Computed values

According to DFT (r2SCAN), Y2NiZnC [P4/mmm] has a convex hull distance ΔE_hull of 76 meV/atom, a cohesive energy per atom of 4.77 eV per atom, a Fermi-level density of states of 0.75 per eV per atom, an unrenormalized Sommerfeld coefficient γ_0 of 8.85 mJ/(mol K²) and a ρ of 5.76 g/cm^3.